DFT results

Zn₂SnSiO₆ in R3, no. 146 was studied in GGA-PBEsol, where its unit-cell volume (hexagonal axes, 30 atoms) equals 294.9 Å³.

Within MACE-MPA-0 (machine-learned potential), Cs₂KAg₃O₆ in C2/m, no. 12 is found to have a unit cell volume of 981.7 Å³, a number of atoms in the cell of 48 and a volume per atom of 20.45 Å³.

Within r²SCAN, Sc₃ZrSn in P2₁/m, no. 11 is found to have a volume of the unit cell of 229.2 Å³, a number of atoms in the cell of 10 and a volume per atom of 22.92 Å³.

Within r²SCAN, Cu₃HfTe₄ in P-43m, no. 215 is found to have a cell volume of 213.1 Å³ and a number of atoms in the cell of 8.

LaRu₂GeN in Cmcm, no. 63 was studied in r²SCAN, where its unit cell volume equals 325.6 Å³ and its number of atoms in the cell equals 20.

Within r2SCAN+U, Cs₂FeO(PO₄) in P2₁/m, no. 11 is found to have a unit cell volume of 351.5 Å³, a number of atoms in the cell of 18 and a volume per atom of 19.53 Å³.

3R-tungsten(IV) selenide was studied in r2SCAN+rVV10, where its unit cell volume (hexagonal axes, Z = 3) equals 186.4 Å³.

Within GGA-PBE, Lu5Fe2In4 in Pbam is found to have a unit-cell volume of 494.1 Å³, a number of atoms in the cell of 22 and a volume per atom of 22.46 Å³.

Ba₃Lu₂O₆ in I4/mmm, no. 139 was studied in r²SCAN, where its unit cell volume (22 atoms) equals 395.6 Å³.

Within r²SCAN, Ba₂La₂NiAs₄ in Pm, no. 6 is found to have a volume of the unit cell (Z = 2) of 543.1 Å³.

Within GGA-PBE, CuSe₃ in P4/mmm, no. 123 is found to have a cell volume V of 93.74 Å³ and a number of formula units Z of 1.

AlB2-type beryllium diboride was studied in r2SCAN+rVV10, where its volume of the conventional unit cell equals 21.36 Å³ and its number of atoms in the cell equals 3.

Within r2SCAN0, Tl₄Ta₂S₁₁ in P-1, no. 2 is found to have a volume of the conventional unit cell (Z = 2) of 919.0 Å³.

Within GGA-PBEsol, Pt₂GeSi in Pmn2₁, no. 31 is found to have a cell volume of 124.2 Å³ and a number of atoms in the cell of 8.

Within optB86b-vdW, LiLuPdGe in F-43m, no. 216 is found to have a cell volume V of 263.6 Å³ and a number of formula units Z of 4.

Within GGA-PBEsol, LiCuGa₂Se₄ in I-42m, no. 121 is found to have a volume of the conventional unit cell of 351.4 Å³, a number of formula units Z of 2 and a volume per atom of 21.96 Å³.

GaAl₅N₆ in P3m1, no. 156 was studied in PBEsol+D3(BJ), where its cell volume V (Z = 1) equals 125.6 Å³.

Within r²SCAN, Ge₉SnSi₂ in Cm, no. 8 is found to have a unit cell volume (Z = 2) of 556.6 Å³ and a volume per atom of 23.19 Å³.

Ge₅STe₄ in R3m, no. 160 was studied in GGA-PBEsol (remark: doubtful: two programs disagree under PBEsol), where its volume of the unit cell (hexagonal axes, 30 atoms) equals 928.4 Å³ and its volume per atom equals 30.95 Å³.

Within GGA-PBEsol, L12 AuCu3 in Pm-3m is found to have a volume of the unit cell of 51.94 Å³ and a number of formula units Z of 1.

Within GGA-PBEsol, IrGaSi in F-43m, no. 216 is found to have a cell volume V (12 atoms) of 192.0 Å³ and a volume per atom of 16.00 Å³.

Zn₃As₂O₈ in P-1, no. 2 was studied in GGA-PBEsol, where its cell volume equals 158.4 Å³ and its number of atoms in the cell equals 13.

Li₂UF₆ in P31m, no. 157 was studied in HSE06, where its conventional cell volume (9 atoms) equals 101.4 Å³.

PoTeCl₂ in C2/m, no. 12 was studied in r2SCAN+D3(BJ)-ATM, where its volume of the unit cell (16 atoms) equals 476.1 Å³.

Within GGA-PBE, rock-salt titanium(IV) carbide in Fm-3m, no. 225 is found to have a volume of the conventional unit cell (Z = 4) of 81.42 Å³.

Within HSE06, θ-aluminum(III) oxide in C2/m, no. 12 is found to have a conventional cell volume (Z = 4) of 186.8 Å³.

alpha-GaPO4 in P3121 was studied in HSEsol, where its unit cell volume equals 231.1 Å³, its number of atoms in the cell equals 18 and its volume per atom equals 12.84 Å³.

Within GGA-PBEsol, Cs₂KLuCl₆ in Fm-3m, no. 225 is found to have a volume of the conventional unit cell (40 atoms) of 1329 Å³.

Pd3Tl2BiS in R3m was studied in r²SCAN, where its volume of the conventional unit cell (hexagonal axes, 21 atoms) equals 445.0 Å³ and its volume per atom equals 21.19 Å³.

Within MACE-MPA-0 (machine-learned potential), HfGe in Fm-3m, no. 225 is found to have a unit cell volume (8 atoms) of 159.0 Å³.

Within r²SCAN, BaHfP₂ in P4/nmm, no. 129 is found to have a unit cell volume of 226.1 Å³ and a number of formula units Z of 2.

zinc-blende magnesium selenide was studied in r²SCAN, where its unit-cell volume equals 209.4 Å³ and its number of formula units Z equals 4.